PET-OMat-S (machine-learned potential) predicts that Al2PSb [P3m1, no. 156] (uniaxially strained by -3% along [11-20]) has a lattice thermal conductivity (κxx + κyy + κzz)/3 at 300 K of 24.06 W/mK, a phonon thermal conductivity perpendicular to the c-axis at 300 K of 27.09 W/mK, a lattice contribution to the c-axis thermal conductivity at 300 K of 18.00 W/mK and an isotopically pure lattice thermal conductivity κ_pure at 300 K, averaged over x, y and z of 24.41 W/mK.
DFT (PBEsol) predicts that Cs2NaLiSe2 [P-4m2] (remark: doubtful) has a lattice thermal conductivity (κxx + κyy + κzz)/3 at 300 K of 0.678 W/mK, a phonon thermal conductivity perpendicular to the c-axis at 300 K of 0.743 W/mK, a lattice contribution to the c-axis thermal conductivity at 300 K of 0.546 W/mK and an isotopically pure lattice thermal conductivity κ_pure at 300 K, averaged over x, y and z of 0.679 W/mK.